Simulation summary

crystal	symmetry	method	result
Ag3Cu2Zn4	#12	r2SCAN	mean Bader charge (Cu) -0.06 e; mean Bader charge (Ag) -0.21 e; mean Bader charge (Zn) 0.19 e
rhombohedral Bi2Te3	-	r2SCAN+D4	barrier to sliding 2.36 meV/Å²
HoNi4Cd	F-43m	r2SCAN	unscreened plasma energy of free electrons 3.46 eV; lowest plasmon 8.99 eV; plasmonic quality −ε1/ε2 at 633 nm 0.63; sunlight absorbed by an opaque piece 37 %; daylight through a 10 nm film 29 %; mean interband ε2 from 800 to 2500 nm 52
Ba4GaAs4	P42/nmc	r2SCAN+rVV10	permittivity at 633 nm (ε1) 8.0; permittivity at 633 nm (ε2) 4.2